Within rev-vdW-DF2, Bi1 In2 Sb1 (I-42d, #122) is found to have a unit-cell volume of 598.4 Å³ and a number of formula units Z of 4.

TiW2O8 (P-3m1) was studied in r²SCAN+D3(BJ), where its conventional cell volume equals 164.8 Å³ and its number of atoms in the cell equals 11.